Calculated properties

Mg7Y (Fm-3m, #225)
functional: r²SCAN
colour CIELAB (L*): 85
colour CIELAB (a*): 2
colour CIELAB (b*): -1
colour CIELAB (C*): 3

AlAuCuPd (F-43m, #216)
functional: r²SCAN
colour CIELAB (L*): 84
colour CIELAB (a*): 4
colour CIELAB (b*): 18
colour CIELAB (C*): 19

Cu5Sc6Si (Cmmm, #65)
functional: r²SCAN
colour CIELAB (L*): 70
colour CIELAB (a*): 3
colour CIELAB (b*): 5
colour CIELAB (C*): 6

Cs3P2Pt (C2/c, #15)
functional: r²SCAN+rVV10
colour CIELAB (L*): 60
colour CIELAB (a*): -3
colour CIELAB (b*): 9
colour CIELAB (C*): 9

Al3Au2PdZr3 (P-62m, #189)
functional: r²SCAN
colour CIELAB (L*): 77
colour CIELAB (a*): 1
colour CIELAB (b*): -3
colour CIELAB (C*): 3

IrSn4 (I4_1/acd, #142)
functional: r²SCAN
colour CIELAB (L*): 81
colour CIELAB (a*): 0.00
colour CIELAB (b*): -1
colour CIELAB (C*): 1

PdAu5Ga4 (C2/m)
functional: r²SCAN
colour CIELAB (L*): 84
colour CIELAB (a*): 3
colour CIELAB (b*): 3
colour CIELAB (C*): 4

BaCa2LaPd (P4/mmm)
functional: r²SCAN
colour CIELAB (L*): 80
colour CIELAB (a*): -1
colour CIELAB (b*): 6
colour CIELAB (C*): 6

OsPaSn (P-62m, #189)
functional: r²SCAN
colour CIELAB (L*): 78
colour CIELAB (a*): -1
colour CIELAB (b*): -1
colour CIELAB (C*): 2

Pd4TaZn5 (P4/mmm, #123)
functional: r²SCAN
colour CIELAB (L*): 82
colour CIELAB (a*): -1
colour CIELAB (b*): 9
colour CIELAB (C*): 9

Y2Sc2C3 (C2/m)
functional: r²SCAN
colour CIELAB (L*): 67
colour CIELAB (a*): 0.00
colour CIELAB (b*): 2
colour CIELAB (C*): 2

Ca2Au3Zn6 (P-62m)
functional: r²SCAN
colour CIELAB (L*): 89
colour CIELAB (a*): 1
colour CIELAB (b*): 2
colour CIELAB (C*): 3

AlPtYb (Pnma, #62)
functional: r²SCAN
colour CIELAB (L*): 78
colour CIELAB (a*): 7
colour CIELAB (b*): 0.00
colour CIELAB (C*): 7

HfZrRh (Cmcm)
functional: r²SCAN
colour CIELAB (L*): 80
colour CIELAB (a*): -2
colour CIELAB (b*): 4
colour CIELAB (C*): 5

Ag2GaInSr (Imm2, #44)
functional: r²SCAN
colour CIELAB (L*): 85
colour CIELAB (a*): -5
colour CIELAB (b*): 2
colour CIELAB (C*): 6

CaPtZn (Cmcm, #63)
functional: r²SCAN
colour CIELAB (L*): 81
colour CIELAB (a*): 3
colour CIELAB (b*): 8
colour CIELAB (C*): 9

IrLa6Pd5 (Immm, #71)
functional: r²SCAN
colour CIELAB (L*): 77
colour CIELAB (a*): -5
colour CIELAB (b*): 2
colour CIELAB (C*): 5

ordered Ta0.5Nb2.5W (I4/mmm, #139)
functional: r²SCAN
colour CIELAB (L*): 79
colour CIELAB (a*): 1
colour CIELAB (b*): 1
colour CIELAB (C*): 1

Ga4Ti5 (P6_3/mcm, #193)
functional: r²SCAN
colour CIELAB (L*): 75
colour CIELAB (a*): 2
colour CIELAB (b*): 1
colour CIELAB (C*): 2

Hf2WSi2 (P4/mbm)
functional: r²SCAN
colour CIELAB (L*): 76
colour CIELAB (a*): 1
colour CIELAB (b*): 1
colour CIELAB (C*): 1

GeMnPu (P6_3/mmc, #194)
functional: r²SCAN
colour CIELAB (L*): 76
colour CIELAB (a*): 0.00
colour CIELAB (b*): 0.00
colour CIELAB (C*): 0.00

AsNZr2 (P6_3/mmc, #194)
functional: r²SCAN
colour CIELAB (L*): 76
colour CIELAB (a*): 3
colour CIELAB (b*): 2
colour CIELAB (C*): 4

AuPt2Rh (P4/mmm, #123)
functional: r²SCAN
colour CIELAB (L*): 87
colour CIELAB (a*): 1
colour CIELAB (b*): 3
colour CIELAB (C*): 3

As4BaCuHf2 (Cmcm, #63)
functional: r²SCAN
colour CIELAB (L*): 73
colour CIELAB (a*): -1
colour CIELAB (b*): 2
colour CIELAB (C*): 2

Au7Ga4Y3 (C2/m, #12)
functional: r²SCAN
colour CIELAB (L*): 80
colour CIELAB (a*): 1
colour CIELAB (b*): 4
colour CIELAB (C*): 4

P2SiTe3Y6 (C2/m, #12)
functional: r²SCAN+rVV10
colour CIELAB (L*): 62
colour CIELAB (a*): 2
colour CIELAB (b*): -1
colour CIELAB (C*): 3

Ba2AlSbAs (P21/m)
functional: r²SCAN+rVV10
colour CIELAB (L*): 61
colour CIELAB (a*): 0.00
colour CIELAB (b*): -5
colour CIELAB (C*): 5

GeIrSi2Sr (I4mm, #107)
functional: r²SCAN
colour CIELAB (L*): 78
colour CIELAB (a*): 1
colour CIELAB (b*): 10
colour CIELAB (C*): 10

Ca2Pt4Si3Ti (P-4m2, #115)
functional: r²SCAN
colour CIELAB (L*): 74
colour CIELAB (a*): 0.00
colour CIELAB (b*): 1
colour CIELAB (C*): 1

Au2BaSbSn (I-4m2, #119)
functional: r²SCAN+rVV10
colour CIELAB (L*): 77
colour CIELAB (a*): 9
colour CIELAB (b*): 11
colour CIELAB (C*): 14

Ca3NiSr (Pmn2_1, #31)
functional: r²SCAN+rVV10
colour CIELAB (L*): 85
colour CIELAB (a*): 0.00
colour CIELAB (b*): 5
colour CIELAB (C*): 5

B4MoNbTa2 (Amm2, #38)
functional: r²SCAN
colour CIELAB (L*): 78
colour CIELAB (a*): 0.00
colour CIELAB (b*): 9
colour CIELAB (C*): 9